compound & space group & method & result \\
\hline
trigonal Al2 Mo4 O9 & P3̄c1 & r²SCAN+U & unit-cell volume (Z = 2) 322.5 Å³; volume per atom 10.75 Å³ \\
Cu2CdSiTe4 & Aem2 & PBEsol+D3(BJ) & unit cell volume (Z = 4) 841.0 Å³ \\
orthorhombic Ag1 F8 Na2 Pb1 & Cmmm & r²SCAN & unit cell volume (24 atoms) 358.3 Å³ \\
tetragonal Cu1 Nb2 & P4/nmm & GGA-PBEsol & unit cell volume 94.14 Å³; number of formula units Z 2; volume per atom 15.69 Å³ \\
tetragonal Mo3 Nb2 Ta4 W3 & I4/mmm & HSE & volume of the conventional unit cell (Z = 2) 398.3 Å³; volume per atom 16.60 Å³ \\
monoclinic Al1 Co1 La1 O6 Y1 & P2₁ & r²SCAN+U & cell volume 212.4 Å³; number of formula units Z 2 \\
cubic Co2 Sc1 Sn1 & Fm3̄m & PET-OMat-S (machine-learned potential) & cell volume V 239.6 Å³; number of formula units Z 4 \\
tetragonal Nb1 O6 Sr2 Zr1 & P4/mmm & SevenNet-0 (machine-learned potential) & conventional cell volume 142.6 Å³; number of atoms in the cell 10; volume per atom 14.26 Å³ \\
tetragonal In2 N1 Te1 & P4/mmm & r²SCAN & volume of the conventional unit cell (Z = 1) 89.29 Å³ \\
orthorhombic Al1 Lu2 Ni2 & Immm & GGA-PBEsol & cell volume 171.4 Å³; number of atoms in the cell 10; volume per atom 17.14 Å³ \\
tetragonal CuAlBr₄ (copper(I) tetrabromoaluminate) & I4̄ & r²SCAN & unit cell volume 355.2 Å³; number of formula units Z 2 \\
Al2Cu2S2TeSe & Cm & r²SCAN+SOC & volume of the unit cell (16 atoms) 313.5 Å³ \\